Within r2SCAN, Ba4Ag3Au15 (space group R32) is found to have a magnetization M of 0.00 Bohr magnetons per atom.

Sr3PbS4 (space group P4/mmm) was studied in r2SCAN, where its hole conductivity effective mass (directional harmonic mean) equals 0.255 m_e.